{"compound": "ZrPd9Te2", "space_group": "P4/mmm, tetragonal", "method": "r2SCAN", "unit cell volume (Z = 1) [Å³]": 199.7}
{"compound": "Ga2LuAlO6", "space_group": "R3", "method": "PBEsol", "conventional cell volume (hexagonal axes, 30 atoms) [Å³]": 307.6, "volume per atom [Å³]": 10.25}
{"compound": "Rh2Pd", "space_group": "I4/mmm, tetragonal", "method": "PBEsol", "cell volume V (Z = 2) [Å³]": 83.22, "volume per atom [Å³]": 13.87}
{"compound": "Ba2CuUO6", "space_group": "I4/m, tetragonal", "method": "r2SCAN", "unit-cell volume (20 atoms) [Å³]": 297.4, "volume per atom [Å³]": 14.87}